MgZrN2 (R-3m), carriers: holes, per-atom: 0.1 by r²SCAN -> superconducting temperature with 0.1 holes per atom in r2SCAN 0.0 K, superconducting temperature by anisotropic theory with 0.1 holes per atom in r2SCAN 0.1 K, electron-phonon coupling λ with 0.1 holes per atom in r2SCAN 0.27, logarithmic mean energy of the phonons that couple with 0.1 holes per atom in r2SCAN 37.4 meV